First-principles data

[HSE] orthorhombic Rb2Pu2Br7 in Cmmm: computed E_g (one spin channel) = 4.96 eV
[HSE] NiAs-type chromium(II) telluride: computed E_g (one spin channel) = 1.62 eV